{"compound": "VMo11", "space_group": "Immm", "method": "DFT (r2SCAN)", "states at the Fermi level per eV per atom of its element (V 3d)": 0.56, "states at the Fermi level per eV per atom of its element (Mo 4d)": 0.43}
{"compound": "P42/mnm TiO2(100) on R-3m Bi2Te3(0001)", "method": "r²SCAN+rVV10", "work of separation [J/m²]": 0.212, "shortest distance across [Å]": 3.11, "interface dipole [eV]": 0.152}
{"compound": "Ir(111) on GeO2(101) (rutile structure)", "method": "r²SCAN+rVV10 with HSE06 band edges", "electron barrier [eV]": 0.97}
{"compound": "La2Ir3InSi4", "space_group": "P-4m2", "system": "at 1.5 GPa", "method": "LAK", "remark": "doubtful", "density of states within about 0.2 eV of the Fermi level [states/eV per atom]": 0.544}
{"compound": "ZrHf2Ca2O8", "space_group": "No. 12", "method": "hybrid DFT (HSE06)", "calculated band gap [eV]": 5.59}
{"compound": "HfO2", "space_group": "Pca21", "system": "Sr on Hf's site next to Ta on Hf's site", "method": "hybrid DFT (HSE06)", "remark": "the host may rearrange around Sr_Hf–Ta_Hf(+2); shallow levels aren't counted", "highest stable charge [e]": 2}
{"compound": "wurtzite ZnSe", "space_group": "P63mc", "system": "-0.5% uniaxial strain along [11-20]", "experiment": "unstrained ZnSe (sphalerite, F-43m): static permittivity = 9.12 (single crystal, free (constant stress))", "method": "PBEsol+U", "static dielectric constant": 9.7}
{"compound": "Sc6GeC2S3", "space_group": "No. 12", "method": "DFT (r2SCAN)", "field gradient Vzz (Ge) [×10²¹ V/m²]": 9.79, "field gradient's asymmetry (Ge)": 0.48, "quadrupole coupling size (Ge) [MHz]": 46.4, "highest NQR line (Ge) [MHz]": 7.58, "field gradient Vzz (C) [×10²¹ V/m²]": -0.26, "field gradient's asymmetry (C)": 0.84}
{"compound": "In3GaAl2As6", "space_group": "Cm", "system": "+2.4% biaxial strain in the (001) plane", "method": "r²SCANh", "calculated smallest direct gap [eV]": 1.009, "median energy of the optical transitions [eV]": 4.457}
{"compound": "LaAlSe3", "space_group": "C2/m", "method": "r²SCAN+rVV10", "mean electron effective mass [electron masses]": 0.65}
{"compound": "tetragonal platinum(II) sulfide", "method": "DFT (r2SCAN)", "band gap's slope at 300 K [meV/K]": -0.30, "band gap's zero point shift [meV]": -50, "band gap's shift at 300 K [meV]": -115, "band gap's change from 0 to 300 K [meV]": -65, "mean electronic permittivity": 12.80}
{"compound": "RaTe2O6", "space_group": "Cmcm", "method": "DFT (r2SCAN)", "energy above hull [meV/atom]": 0.0, "cohesive energy [eV/atom]": 4.23, "density [g/cm³]": 7.01, "formation energy with spin-orbit coupling [eV/atom]": -1.653}